First-principles data

Task: estimate the r2SCAN+rVV10 result for hexagonal Al<sub>4</sub>AsP<sub>3</sub> (P6<sub>3</sub>mc).
Answer: unit cell volume (16 atoms) 336.0 Å³